First-principles data

Crystal; Symmetry; Method; Remark; Result
PbB4O7; Pmn21; r2SCAN; signs depend on the cell's orientation; "piezoelectric constant d15 3.4 pC/N; piezoelectric constant d24 4.3 pC/N; piezoelectric constant d31 2.8 pC/N; piezoelectric constant d32 2.4 pC/N; piezoelectric constant d33 -0.1 pC/N"
Zn3Al2Se6; R3; r2SCAN; signs depend on the cell's orientation; "piezoelectric constant d11 0.9 pC/N; piezoelectric constant d14 1.0 pC/N; piezoelectric constant d15 -2.8 pC/N; piezoelectric constant d22 0.0 pC/N; piezoelectric constant d31 -1.0 pC/N; piezoelectric constant d33 0.6 pC/N"
CdC7H2O6·3H2O; P1; r2SCAN; signs depend on the cell's orientation; "piezoelectric constant d31 11.7 pC/N; piezoelectric constant d32 0.8 pC/N; piezoelectric constant d33 -10.3 pC/N; piezoelectric constant d34 14.3 pC/N; piezoelectric constant d35 -3.2 pC/N; piezoelectric constant d36 -1.1 pC/N"
NiP2O7; P21; r2SCAN+U; signs depend on the cell's orientation; "piezoelectric constant d14 0.8 pC/N; piezoelectric constant d16 2.0 pC/N; piezoelectric constant d21 -0.8 pC/N; piezoelectric constant d22 -4.1 pC/N; piezoelectric constant d23 5.7 pC/N; piezoelectric constant d25 -3.6 pC/N"
Zn4MnS5; P3m1; r2SCAN and HSE06; signs depend on the cell's orientation; "piezoelectric constant d15 -4.7 pC/N; piezoelectric constant d22 -0.3 pC/N; piezoelectric constant d31 -1.3 pC/N; piezoelectric constant d33 2.1 pC/N"
BaMnF5; P212121; r2SCAN+U and HSE06; signs depend on the cell's orientation; "piezoelectric constant d14 4.7 pC/N; piezoelectric constant d25 0.5 pC/N; piezoelectric constant d36 0.5 pC/N"
Pb4Zr3TiO12; Cm; r2SCAN; signs depend on the cell's orientation; "piezoelectric constant d11 43.9 pC/N; piezoelectric constant d12 15.8 pC/N; piezoelectric constant d13 -51.8 pC/N; piezoelectric constant d15 15.0 pC/N; piezoelectric constant d24 -75.9 pC/N; piezoelectric constant d26 152 pC/N"
CdZn4Se5; R3m; r2SCAN; signs depend on the cell's orientation; "piezoelectric constant d15 -1.6 pC/N; piezoelectric constant d22 -0.2 pC/N; piezoelectric constant d31 -0.3 pC/N; piezoelectric constant d33 0.5 pC/N"
Na2HPO3·5H2O; Pmn21; r2SCAN+rVV10 and r2SCAN; signs depend on the cell's orientation; "piezoelectric constant d15 -1.5 pC/N; piezoelectric constant d24 8.1 pC/N; piezoelectric constant d31 -1.6 pC/N; piezoelectric constant d32 0.4 pC/N; piezoelectric constant d33 4.5 pC/N"
CrTiSbO6; P42nm; r2SCAN+U and HSE06; signs depend on the cell's orientation; "piezoelectric constant d15 -4.1 pC/N; piezoelectric constant d31 -1.5 pC/N; piezoelectric constant d33 1.3 pC/N"
wurtzite LaN; -; r2SCAN; signs depend on the cell's orientation; "piezoelectric constant d15 -3.0 pC/N; piezoelectric constant d31 -29.4 pC/N; piezoelectric constant d33 82.8 pC/N"
ScNiAs; F-43m; r2SCAN; signs depend on the cell's orientation; piezoelectric constant d14 5.0 pC/N
V4SiTe4S4; F-43m; r2SCAN and PBEsol+U; signs depend on the cell's orientation; piezoelectric constant d14 -0.8 pC/N
ZnFeTi(PO4)3; R3c; r2SCAN+U and HSE06; signs depend on the cell's orientation; "piezoelectric constant d15 -0.3 pC/N; piezoelectric constant d22 0.0 pC/N; piezoelectric constant d31 0.3 pC/N; piezoelectric constant d33 -1.3 pC/N"
ScAlV2O6; P1; r2SCAN+U and HSE06; signs depend on the cell's orientation; "piezoelectric constant d31 1.1 pC/N; piezoelectric constant d32 0.0 pC/N; piezoelectric constant d33 -0.6 pC/N; piezoelectric constant d34 -3.1 pC/N; piezoelectric constant d35 -0.8 pC/N; piezoelectric constant d36 -1.1 pC/N"
Ba3Sr3As4P2; P-62m; r2SCAN+rVV10 and r2SCAN; signs depend on the cell's orientation; piezoelectric constant d11 -3.9 pC/N